DFT results

- BaSr2Bi2 [P-3m1]: hybrid DFT (HSE06) (remark: doubtful: it includes the strain energy of another functional's geometry) energy of mixing from Sr3Bi2 and Ba3Bi2 in the P-3m1 structure -14.51 meV/atom